First-principles data

Crystal  Space group  Case  Method  avg. mh* at the HSE06 level [m_0]
lithium magnesium tin selenide Li₆Mg₂SnSe₆  R3̄, No. 148  carriers: holes  HSE06 with spin-orbit coupling where it matters, averaged at 300 K, over all directions  1.11